Ta<sub>2</sub>Ga<sub>5</sub>Al (No. 115) by r²SCAN+rVV10 -> net moment per formula unit 0.00 μB